We ran r2SCAN+rVV10 on Ta4Co3 (P6/mmm) and found that its average energy of a set of vacancies is 2.51 eV.
When uranium rhodium germanium (Pnma) is calculated with r²SCAN, the average energy of a set of vacancies is 1.79 eV.
When the La-Ni-Al compound LaNi<sub>2</sub>Al<sub>3</sub> (P6/mmm) is calculated with r²SCAN, the average energy of a set of vacancies is 1.79 eV.
When the Zr-Sn compound Zr<sub>3</sub>Sn (I-4) is calculated with r²SCAN, the average energy of a set of vacancies is 2.39 eV.